Au₃Ag₉Sn₄ (No. 156), substitutional Pd on the Ag site (site 4 of 9), with 11.1% palladium
functional: optB88-vdW
density of states within about 0.4 eV of the Fermi level: 0.349 states/eV per atom

trigonal dititanium oxide (0001) grown on tetragonal zinc phosphide (101)
functional: r2SCAN+rVV10
shortest distance across: 2.51 Å
interface dipole: 0.31 eV

orthorhombic perovskite SrSnO₃ (No. 62)
functional: r2SCAN meta-GGA
rms displacement along one axis at 0 K (Sr): 0.040 Å
rms displacement along one axis at 0 K (Sn): 0.028 Å
rms displacement along one axis at 0 K (O): 0.059 Å

BaLaON (Pca21)
functional: r2SCAN meta-GGA
highest polar longitudinal frequency: 525 cm-1